Calculated properties

Formula  Space group  Functional  Result
InGa6AlN8  Pm  r2SCAN  unit cell volume 187.5 Å³; number of atoms in the cell 16
Pt2ZrS2Se4  P3m1, No. 156  r2SCAN+D3(BJ)  unit cell volume (9 atoms) 194.2 Å³
TiMoS4  P-6m2  PBE+D3(BJ)  unit cell volume 106.4 Å³; number of formula units Z 1; volume per atom 17.73 Å³
Ti2AlAg  P4/mmm  LDA  unit cell volume 61.88 Å³; number of atoms in the cell 4
Co-Cu-Al compound CoCu4Al2  I4mm, No. 107  MACE-MPA-0 (machine-learned potential)  unit cell volume 178.9 Å³; number of atoms in the cell 14
Sb2SiS5  P-1, No. 2  r2SCAN+rVV10  unit cell volume 810.2 Å³; number of formula units Z 4
A15 V3Au  Pm-3n  PET-OMat-S (machine-learned potential)  unit cell volume 115.7 Å³; number of atoms in the cell 8
VO2F  Pmmn  r2SCAN+rVV10  unit cell volume 102.8 Å³; number of formula units Z 2
potassium silver titanium fluoride (KAgTiF6)  P312, No. 149  r2SCAN  unit cell volume (9 atoms) 154.9 Å³
AgAlTe2  I-42d  r2SCAN  unit cell volume 491.7 Å³; number of atoms in the cell 16
plutonium cobalt carbide (PuCoC2)  Amm2, No. 38  vdW-DF2  unit cell volume (Z = 2) 107.8 Å³
Nb5Ru6Pt  Immm  PBEsol  unit cell volume (24 atoms) 367.0 Å³; volume per atom 15.29 Å³
zinc lead telluride (ZnPb3Te4)  R3m, No. 160  PBEsol  unit cell volume (hexagonal axes, Z = 3) 942.1 Å³
KOH  P21/c, No. 14  PBE0  unit cell volume 169.3 Å³; number of formula units Z 4; volume per atom 14.11 Å³
Si3Ge2Sn  P3m1, No. 156  PBE  unit cell volume (6 atoms) 143.3 Å³
lanthanum iridium copper antimonide (La2IrCuSb4)  P-4m2, No. 115  PBEsol  unit cell volume (8 atoms) 195.3 Å³
lead zirconium hafnium oxide (Pb2ZrHfO6)  Pmm2, No. 25  CHGNet 0.3.0 (machine-learned potential)  unit cell volume 149.3 Å³; number of formula units Z 1
AgCu3Au3  I4mm  r2SCAN  unit cell volume (Z = 2) 208.9 Å³; volume per atom 14.92 Å³
gallium aluminum arsenide (GaAlAs2)  P4/mmm, No. 123  r2SCAN+rVV10  unit cell volume 73.74 Å³; number of formula units Z 1; volume per atom 18.44 Å³
hexagonal WO3  P6/mmm, No. 191  PBE  unit cell volume (Z = 3) 183.0 Å³
indium gallium antimonide (InGa3Sb4)  P3m1, No. 156  PBEsol+D3(BJ)  unit cell volume 231.4 Å³; number of formula units Z 1
Mg-Ir-Sn compound MgIr2Sn2  Pmmn, No. 59  r2SCAN  unit cell volume (Z = 2) 188.2 Å³
W9B4P4  P-4m2  r2SCAN  unit cell volume (Z = 1) 214.4 Å³
Zn2Ca2SiGe  P-6m2, No. 187  r2SCAN  unit cell volume 128.0 Å³; number of formula units Z 1
Bi2PbSe2S2  R-3m, No. 166  r2SCAN+rVV10  unit cell volume (hexagonal axes, 21 atoms) 577.5 Å³; volume per atom 27.50 Å³
ordered CdS0.6Te0.4  I-4m2, No. 119  r2SCAN  unit cell volume (20 atoms) 579.9 Å³; volume per atom 28.99 Å³
titanium tantalum tungsten carbide (Ti2TaWC4)  R-3m, No. 166  r2SCAN  unit cell volume (hexagonal axes) 250.1 Å³; number of formula units Z 3
Ga2GeO5  Pnnm, No. 58  r2SCAN+rVV10  unit cell volume (32 atoms) 389.8 Å³
magnesium lanthanum lutetium oxide (MgLaLuO4)  I4mm, No. 107  PBEsol  unit cell volume (Z = 2) 173.6 Å³
ZnSb2O4  P21/c, No. 14  r2SCAN+rVV10  unit cell volume 428.1 Å³; number of atoms in the cell 28
ordered Mg0.25Cd0.5Zn0.25S  P3m1, No. 156  r2SCAN  unit cell volume 185.9 Å³; number of atoms in the cell 8
SnAl4SiS2  I-4, No. 82  mBEEF  unit cell volume 369.5 Å³; number of formula units Z 2